Simulation summary

Calculations on orthorhombic Ce2Ni2Zn (Immm) with r2SCAN yield a ΔE_f of -0.3 eV atom⁻¹.